With r2SCAN+rVV10, we obtain for titanium silicon carbide (0001) deposited on niobium pentoxide (100) (remark: this method failed a lab check: work of separation) a W_sep of 4.58 J m⁻².
Experimentally, WC (P-6m2) has a formation enthalpy of -38 kJ/mol (298 K). Calculations on hexagonal WC (P-6m2) with r2SCAN+rVV10, corrected for spin-orbit coupling yield a ΔH_f of -0.2 eV atom⁻¹.
Calculations on NbMn4Fe (F-43m) with r2SCAN yield a mean atomic volume of 13 A^3/atom.
Calculations on CrRh9Pt2 (P4/mmm) with r2SCAN yield a calculated E_gap of 0.0 eV.
Calculations on hole-type charge carriers in ordered Sr0.5Ca0.5MoO4 (I-4m2) with r2SCAN+SOC (remark: The holes are so heavy that they may hop rather than move in bands, which the calculation assumes) yield a Seebeck coefficient (1e+18 cm⁻³ doping, 600 K) of 882 uV/K, a Seebeck coefficient (1e+19 cm⁻³ doping, 600 K) of 684 uV/K, a Seebeck coefficient (1e+20 cm⁻³ doping, 600 K) of 485 uV/K and a Seebeck coefficient (1e+21 cm⁻³ doping, 600 K) of 288 uV/K.
With r2SCAN+rVV10 with HSE06 band edges, we obtain for molybdenum substituting for vanadium in AgVO3·H2O (Pnma) a (0/-1) charge transition level above the VBM of 2.84 eV.
Calculations on K2AmCl6 (P21/c) with HSE06 yield a calculated direct gap E_g^dir of 1.83 eV.
With r2SCAN+rVV10, we obtain for WMo2Te2Se4 (P3m1) an electron occupation of the 5p subshell per tellurium atom of 4.1, a VBM-referenced center of mass of the occupied Te 5p partial DOS of -3.32 eV, an electron occupation of the 4p subshell per selenium atom of 4.2 and a VBM-referenced center of mass of the occupied Se 4p partial DOS of -3.83 eV.
Calculations on a carbon–silicon defect pair (C_Ga–Si_Ga) in wurtzite GaN (P63mc) with HSE06 yield a pairing energy for p-type limit, E_F = E_v (energy released on pairing) of -0.20 eV, a pairing energy for E_F = E_v + E_g/2 (energy released on pairing) of -0.04 eV, a pairing energy for n-type limit, E_F = E_c (energy released on pairing) of 0.59 eV and a pairing energy for neutral pair from neutral constituents (energy released on pairing) of 0.59 eV.
Calculations on TaNi15Zn4 (P4/mmm) with r2SCAN yield a shortest Ni–Zn bond length of 2.48 Å, a minimum Ni–Ni interatomic distance of 2.49 Å and a shortest Ta–Ni bond length of 2.52 Å.
Calculations on LaRhTiO6 (C2) with r2SCAN yield a valence-band effective DOS at room temperature of 4.6e+20 cm⁻³, an energy separation to the next valence band of the same spin of 0.09 eV and an energy distance to the opposite-spin VBM of 0.18 eV.
Calculations on Ti4VGa3 (I4/mcm) with r2SCAN yield a plasma energy ħω_p of 1.91 eV, a root-mean-square Fermi velocity of 2.29 ×10⁵ m/s, a resistivity–mean free path product (ρλ) of 32.7 ×10⁻¹⁶ Ω m², a ħω_p,min of 1.44 eV, a Drude plasma energy (maximum over directions) of 2.61 eV and a ρλ product along the best axis of 18.3 ×10⁻¹⁶ Ω m².
Calculations on Hf2PtCu3 (P4mm) with r2SCAN yield a mean atomic volume of 16 A^3/atom.
Calculations on Ag2BeSnS4 (I-42m) with r2SCAN yield a ρ_calc of 4.63 g/cc, a ΔE vs. competing phases of 36 meV/atom and a cohesion energy of 3.59 eV atom⁻¹.
Calculations on Mg2GaHg5Te8 (I-42m) (dopants far apart) with r2SCAN (remark: doubtful) yield a M_tot per cell of 0.500 μB, a maximum site-projected spin moment of 0.115 μB and an energy change ΔE on forming the pair from isolated defects of 0.544 eV.
With r2SCAN, we obtain for TlAuO2 (Cmcm) a ρ_calc of 9.41 g/cc, a ΔE vs. competing phases of 139 meV/atom and a cohesion energy of 3.20 eV atom⁻¹.
With r2SCAN, we obtain for K2GeSi6O15 (Cc) an electron occupation of the 3p subshell per potassium atom of 6.0, a VBM-referenced center of mass of the occupied K 3p partial DOS of -11.22 eV, an electron occupation of the 4s subshell per germanium atom of 0.6, a VBM-referenced center of mass of the occupied Ge 4s partial DOS of -8.03 eV, an electron occupation of the 4p subshell per germanium atom of 1.0 and a VBM-referenced center of mass of the occupied Ge 4p partial DOS of -4.90 eV.
With LDA, we obtain for Cs2H2Te (C2/c) (-1% biaxial strain in the (010) plane) (remark: doubtful) a directional harmonic mean hole mass ⟨1/m_h*⟩⁻¹ of 1.881 m₀.
With r2SCAN, we obtain for Sc2ZrN3 (Immm) (uniaxially strained by -1.5% along [010]) an electronic DOS in a window of about ±0.2 eV centered on the Fermi energy of 0.184 states/eV per atom, a strain energy E_s of 3.750 meV/atom and a σ (uniaxial, tension positive) of -7.137 GPa.
Calculations on V4Au2C3 (R-3m) with r2SCAN yield a G of 85 GPa and a Young's modulus of 226 GPa.
Calculations on Ag6TaVSe8 (P-4m2) with r2SCAN+rVV10 yield a slope of E_g versus pressure of 26.5 meV/GPa, a calculated slope of E_g versus the natural logarithm of volume of -0.64 eV and a bulk modulus (K) of 24.0 GPa.
In the lab, AgReO4 (I41/a) shows a density of 7.05 g/cm³ (298 K) and a formation enthalpy of -176 kcal/mol (298 K). With r2SCAN, we obtain for AgReO4 (I41/a) a formation energy relative to the convex hull of 0.0 meV/atom, a cohesion energy of 5.04 eV atom⁻¹, a ρ_calc of 7.13 g/cc and a formation energy E_f calculated with spin–orbit coupling (SOC) of -1.401 eV atom⁻¹.
Calculations on TaIrCuGa (F-43m) with r2SCAN yield a ⟨q_Bader⟩(Ta) of 1.42 e, a ⟨q_Bader⟩(Ir) of -1.68 e, a ⟨q_Bader⟩(Cu) of -0.10 e and a ⟨q_Bader⟩(Ga) of 0.36 e.
With r2SCAN+U, we obtain for CaCu2V2O8 (P21/c) a ΔH_f of -2.1 eV atom⁻¹.
Calculations on Ba2In15Bi2 (R-3m) with r2SCAN yield an unscreened Drude plasma frequency ħω_p of 4.38 eV, a lowest principal unscreened plasma frequency of 4.15 eV, a lowest bulk plasmon energy of 10.75 eV, a plasmonic quality factor −ε_1/ε_2 at 633 nm of 0.95, a total solar absorptance of an opaque surface of 21 % and a light transmittance τ_v of a 10 nm layer of 15 %.
Calculations on NaHf2N3 (Cmcm) with r2SCAN yield a ΔH_f of -1.6 eV atom⁻¹.
Calculations on MgTi2Ni3 (P4/mmm) with r2SCAN yield a position of the reflectivity dip of 590 nm and a reflectivity at the bottom of the spectral dip of 41 %.
Calculations on the (20-21) surface plane of hexagonal Ta2N (P-31m) with r2SCAN yield a surface energy σ of 3.0 J m⁻².
With HSE06, we obtain for Y on Ti's site next to a vacancy of O in anatase TiO2 (I41/amd) (remark: Y_Ti–v_O(+1) is lower with its parts further apart) a pairing energy for Y_Ti^-1 + V_O^+2 → (Y_Ti-V_O)^+1 (energy released on pairing) of 0.12 eV.
With r2SCAN, we obtain for 119Sn Mössbauer spectroscopy of Sc2NiIn2Sn4 (Cmmm) a ⟨δ⟩ relative to CaSnO3 or SnO2 of 2.05 mm/s.
Calculations on LaY2Ru2 (P4/mbm) with r2SCAN yield an unscreened Drude plasma frequency ħω_p of 3.20 eV, a lowest principal unscreened plasma frequency of 2.71 eV, a lowest bulk plasmon energy of 10.04 eV, a total solar absorptance of an opaque surface of 39 %, a light transmittance τ_v of a 10 nm layer of 18 % and a width of the hyperbolic frequency range of 0.00 eV.
With r2SCAN+U, we obtain for Fe2Sn(PO4)3 (R-3c) (remark: Force constants that were fitted to randomly displaced supercells do give a clearly imaginary mode, which these waves may have missed; without LO-TO splitting) a highest-frequency Γ mode without LO–TO splitting of 1208 cm-1.